Calculated properties

KDyTe2 in R-3m by r²SCAN → cell volume V (hexagonal axes, 12 atoms) 430.9 Å³, volume per atom 35.91 Å³
beta-plumbic oxide in P42/mnm by GGA-PBEsol → volume of the conventional unit cell (Z = 2) 85.33 Å³, volume per atom 14.22 Å³
Pd5PtGe3 in Amm2 by r²SCAN → cell volume V 272.7 Å³, number of formula units Z 2, volume per atom 15.15 Å³
Ta2Nb4C3 in P-3m1 by r²SCAN → conventional cell volume 127.3 Å³, number of formula units Z 1